Calculated properties

Ge3As2P (space group C2/m, monoclinic) was studied in DFT (r2SCAN), where its bulk modulus K equals 25 GPa.